First-principles data

Ti3Pb in Cmcm, #63
functional: SevenNet-0 (machine-learned potential)
remark: doubtful
unit-cell volume: 300.2 Å³
number of formula units Z: 4

Hf2VSe6 in P-3m1, #164
functional: vdW-DF
remark: doubtful
unit-cell volume (Z = 1): 238.9 Å³

Ta2PdSb3 in P-4m2, #115
functional: DFT (r2SCAN)
unit-cell volume: 122.3 Å³
number of atoms in the cell: 6

VW2NbS8 in Pmm2, #25
functional: PBE+D3(BJ)
unit-cell volume (12 atoms): 209.4 Å³

Zr2ZnIn in I4/mmm, #139
functional: DFT (LDA)
unit-cell volume (Z = 2): 152.4 Å³
volume per atom: 19.04 Å³

1T-palladium ditelluride
functional: DFT-PBEsol
unit-cell volume (Z = 1): 73.21 Å³
volume per atom: 24.40 Å³

Sc3VO6 in R-3
functional: r2SCAN+U
unit-cell volume (hexagonal axes): 690.0 Å³
number of formula units Z: 6

RbFeHfS3 in P-1, #2
functional: DFT (r2SCAN)
unit-cell volume: 561.4 Å³
number of atoms in the cell: 24